Simulation summary

Formula & Symmetry & Method & DOS effective mass m$_d$* of the conduction band [m₀] & CB effective density of states at 300 K [cm^-3] & Energy difference between the first and second conduction bands [eV] & m$_h$* [m₀] & m$_h$* (DOS) [m₀] & N$_v$ at 300 K [cm^-3] \\
\hline
monoclinic Na$_4$P$_4$O$_8$N$_4$H$_4$·2H$_2$O & C2/c & r²SCAN & 0.53 & 9.6e+18 & 1.05 & 40 & 15 & 1.5e+21 \\